First-principles data

monoclinic Ti-Rh compound Ti<sub>5</sub>Rh in C2/m / GGA-PBE / unit-cell volume (12 atoms): 195.8 Å³
chalcopyrite AgAlSe<sub>2</sub> / r²SCAN / conventional cell volume: 393.1 Å³ / number of atoms in the cell: 16